When Ca2HfSnO6 (I4/m) is calculated with DFT-PBEsol, the conventional cell volume is 253.1 Å³ and the number of atoms in the cell is 20.

We ran DFT-PBEsol on triclinic CaGe$_2$O$_5$ and found that its cell volume is 182.2 Å³, its number of atoms in the cell is 16 and its volume per atom is 11.39 Å³.

When aluminum orthotantalate (Cmmm, No. 65) is calculated with LAK, the unit cell volume (Z = 2) is 125.6 Å³ and the volume per atom is 10.47 Å³.

We ran DFT-PBEsol on GaIn$_5$P$_4$Sb$_2$ (Cm, No. 8) and found that its cell volume V is 653.2 Å³ and its number of atoms in the cell is 24.